Calculated properties

Calculations on monoclinic Nb3VO5 (space group P21/m, #11) with r2SCAN+DMFT at 600 K with no U on the anions, paramagnetic, from the conductivity under 0.5 eV yield a plasma energy ħω_p from σ_1(ω) below 0.5 eV in dynamical mean-field theory of 4.02 eV.